When a-Si29.8Ca5.3O64.9 is calculated with r2SCAN+rVV10 (remark: a learned potential made the glass), the mass per unit volume is 2.383 g cm⁻³, the elastic modulus is 65.686 GPa, the avg. CN of cations is 4.255, the average bond length d_avg is 1.785 angstrom and the formation energy relative to the pure elements is -3.026 eV atom⁻¹.